Calculated properties

crystal, symmetry, theory, remark, result
Sc3InAlN5, No. 160, DFT-PBEsol, -, unit-cell volume (hexagonal axes) 327.2 Å³; number of formula units Z 3
wurtzite beryllium telluride, -, DFT-HSE06, -, cell volume (Z = 2) 89.32 Å³
GeWO4, No. 13, r2SCAN+D4, -, cell volume V 164.8 Å³; number of atoms in the cell 12
CuBi2InSe5, P3m1, PBE+D3(BJ), -, volume of the conventional unit cell 220.3 Å³; number of formula units Z 1; volume per atom 24.48 Å³
TiV2WSi2, No. 6, DFT-HSE06, -, cell volume 82.81 Å³; number of formula units Z 1
TaIr, No. 11, DFT-r2SCAN, -, cell volume V 64.24 Å³; number of formula units Z 2
LiPt3, Pm-3m, DFT (LDA), -, volume of the conventional unit cell (Z = 1) 54.77 Å³
Ge, Ia-3, DFT-r2SCAN, -, volume of the unit cell (16 atoms) 338.8 Å³
Ga4BP5, No. 160, DFT-HSE06, -, "unit cell volume (hexagonal axes, Z = 3) 558.5 Å³; volume per atom 18.62 Å³"
low cristobalite (silica), -, MACE-MPA-0+D3(BJ) (machine-learned potential), -, unit cell volume (Z = 4) 168.1 Å³; volume per atom 14.01 Å³
Nb2Co2GaSb, No. 122, DFT-PBEsol, -, conventional cell volume 385.3 Å³; number of atoms in the cell 24
Sn8GeSi, No. 82, HSE03, -, cell volume V 645.4 Å³; number of formula units Z 2
LaNiGe3, I4mm, optB88-vdW, -, unit cell volume 199.0 Å³; number of atoms in the cell 10
MnP-type vanadium monosulfide, -, PET-OMat-S (machine-learned potential), -, conventional cell volume 108.6 Å³; number of atoms in the cell 8
GaSiCN, Pmc21, DFT-r2SCAN, -, volume of the conventional unit cell (Z = 2) 85.84 Å³
zirconium nitride fluoride (ZrNF), No. 14, DFT-HSE06, -, cell volume (12 atoms) 151.3 Å³
La2TiWS6, No. 11, r2SCAN+rVV10, -, volume of the unit cell (Z = 4) 792.8 Å³
Fe4Co3, No. 139, EAM (force field), -, cell volume V 159.8 Å³; number of atoms in the cell 14; volume per atom 11.42 Å³
Mg2HfO4, No. 74, r2SCAN+U, -, unit cell volume (Z = 4) 327.6 Å³
ScBi3Fe2O9, C2/m, MACE-MPA-0 (machine-learned potential), -, unit cell volume 407.4 Å³; number of atoms in the cell 30; volume per atom 13.58 Å³
Ni7SbAs2, No. 139, DFT-r2SCAN, -, unit cell volume (Z = 2) 259.0 Å³
GeSiO4, No. 71, DFT-PBEsol, -, cell volume 418.1 Å³; number of formula units Z 8
Zr4NbGa3, No. 139, DFT-r2SCAN, -, cell volume 305.9 Å³; number of atoms in the cell 16
MgZnO2, No. 59, PET-MAD-S 1.6 (machine-learned potential), -, unit cell volume 76.10 Å³; number of formula units Z 2
SrGeP2O8, C2/m, SCAN+rVV10, -, unit cell volume (Z = 2) 288.0 Å³; volume per atom 12.00 Å³
Ni2SnIn, No. 123, DFT-PBEsol, -, volume of the unit cell 60.56 Å³; number of formula units Z 1; volume per atom 15.14 Å³
NbRu, P4/nmm, DFT-r2SCAN, -, unit cell volume 64.04 Å³; number of atoms in the cell 4
manganese silicon nitride (MnSiN2), No. 33, PET-OMat-S (machine-learned potential), -, unit cell volume 178.2 Å³; number of formula units Z 4
rock-salt PbSe, Fm-3m, WC, -, unit cell volume 226.5 Å³; number of atoms in the cell 8
IrPt, I41/amd, DFT-PBEsol, -, volume of the unit cell (Z = 4) 116.2 Å³; volume per atom 14.52 Å³
AlBN2, No. 187, vdW-DF-C09, doubtful: it relaxed to a cell whose proportions differ from the given one's by over 8%, cell volume 42.41 Å³; number of formula units Z 1
La2PtAl, R3m, DFT-r2SCAN, -, cell volume V (hexagonal axes) 306.8 Å³; number of formula units Z 3